Simulation summary

GFN1-xTB (tight binding) predicts that GaAs ([110] axis strained uniaxially by -1.5%) has a ΔE vs. the undeformed cell of 1.379 meV atom⁻¹ and a σ$_{uniaxial}$ (tensile > 0) of -1.237 GPa.
PET-OMat-S (machine-learned potential) gives cubic BN in F$\bar{4}$3m ([110] axis strained uniaxially by +1.5%) a ΔE vs. the undeformed cell of 3.094 meV atom⁻¹ and a σ$_{uniaxial}$ (tensile > 0) of 11.55 GPa.
PET-OMAD-S (machine-learned potential) predicts that Ge5Si in P3m1 (+1.5% biaxial strain in the (11-20) plane) has a ΔE vs. the undeformed cell of 4.582 meV atom⁻¹ and an average in-plane stress (tensile positive) of 2.137 GPa.
SevenNet-0 (machine-learned potential) gives cubic Rb in Im$\bar{3}$m (+1.6% biaxial strain in (001), no Poisson relaxation) (remark: doubtful: the cell may not be fully relaxed) a ΔE vs. the undeformed cell of 0.000 meV atom⁻¹ and an average in-plane stress (tensile positive) of 0.000 GPa.
MEAM (force field) predicts that alpha-Zr in P6$_3$/mmc ([11$\bar{2}$0] axis strained uniaxially by -1.2%) has a ΔE vs. the undeformed cell of 1.174 meV atom⁻¹ and a σ$_{uniaxial}$ (tensile > 0) of -1.370 GPa.
PET-OMAD-S (machine-learned potential) gives L12 ScGa$_3$ in Pm$\bar{3}$m (-2.25% biaxial strain in (111), no Poisson relaxation) a ΔE vs. the undeformed cell of 9.481 meV atom⁻¹ and an average in-plane stress (tensile positive) of -4.612 GPa.
PET-MAD-S 1.6+D3(BJ) (machine-learned potential) gives a sheet of ZrSn2S6 (+1% biaxial strain in its plane) a ΔE vs. the undeformed cell of 2.179 meV atom⁻¹ and a mean normal membrane stress (tension positive) of 0.879 N/m.
LDA predicts that Mg2Si in Fm-3m (-2.4% biaxial strain in the (001) plane) has a ΔE vs. the undeformed cell of 10.82 meV atom⁻¹ and an average in-plane stress (tensile positive) of -3.633 GPa.
PBEsol gives CdTe (+1.5% biaxial strain in (001), no Poisson relaxation) a ΔE vs. the undeformed cell of 3.524 meV atom⁻¹ and an average in-plane stress (tensile positive) of 1.243 GPa.
PBEsol predicts that tetragonal InAlP$_2$ in P$\bar{4}$m2 (ε = +1% along [001], all other strain components zero) has a ΔE vs. the undeformed cell of 0.739 meV atom⁻¹ and a σ$_{uniaxial}$ (tensile > 0) of 1.068 GPa.
PET-OMAD-S (machine-learned potential) gives rock-salt PbTe ([001] axis strained uniaxially by -1%) a ΔE vs. the undeformed cell of 1.285 meV atom⁻¹ and a σ$_{uniaxial}$ (tensile > 0) of -1.260 GPa.
PET-OMat-S (machine-learned potential) predicts that kotulskite (PdTe) in P6$_3$/mmc (ε = -3.6% along [0001], all other strain components zero) has a ΔE vs. the undeformed cell of 12.70 meV atom⁻¹ and a σ$_{uniaxial}$ (tensile > 0) of -5.444 GPa.
r2SCAN predicts that tetragonal Pb$_2$CdSeTe$_2$ in I4mm (+3% biaxial strain in (001), no Poisson relaxation) has a ΔE vs. the undeformed cell of 17.11 meV atom⁻¹ and an average in-plane stress (tensile positive) of 2.796 GPa.
PET-OMat-S (machine-learned potential) predicts that rock-salt LuS in Fm$\bar{3}$m (+0.75% equibiaxial strain in (001)) has a ΔE vs. the undeformed cell of 1.563 meV atom⁻¹ and an average in-plane stress (tensile positive) of 1.683 GPa.
PET-MAD-S 1.6+D3(BJ) (machine-learned potential) gives trigonal AlBNP in P3m1 ([1$\bar{1}$00] axis strained uniaxially by -1.5%) a ΔE vs. the undeformed cell of 2.821 meV atom⁻¹ and a σ$_{uniaxial}$ (tensile > 0) of -5.286 GPa.
PBE+D3(BJ) predicts that rhombohedral HgZnS$_2$ in R3m (+1% equibiaxial strain in (0001)) has a ΔE vs. the undeformed cell of 1.110 meV atom⁻¹ and an average in-plane stress (tensile positive) of 0.985 GPa.